DFT results

With GGA-PBEsol, we obtain for tetragonal MoIrNiZn [I-4m2, No. 119] (on the lattice of TaIrNiZn) (remark: doubtful) a c-axis Drude plasma frequency of 2.801 eV and a ρ_0λ along c of 15.37 10⁻¹⁶ Ω m².